Calculated properties

InLi5O4 (space group C2/m, no. 12) | r2SCAN+D3(BJ) | computed band gap: 2.34 eV
B2Pd2Rh3 (space group C2/m, no. 12) | r²SCAN | computed band gap: 0.00 eV
Hf7Hg2H (space group I4/mmm) | r²SCAN | computed band gap: 0.00 eV
InNi4Si3Y2 (space group P-4m2, no. 115) | GGA-PBEsol | computed band gap: 0.00 eV